Within DFT (PBEsol), orthorhombic ordered Zr₀.₅Ti₀.₅SiO₄ [Immm] (remark: without LO-TO splitting) is found to have a top zone-centre optical mode of 859 cm^-1.
Within DFT (PBEsol), rhombohedral ordered Cd₀.₂Hg₀.₂Zn₀.₆S [R3m] (remark: without LO-TO splitting) is found to have a top zone-centre optical mode of 338 cm^-1.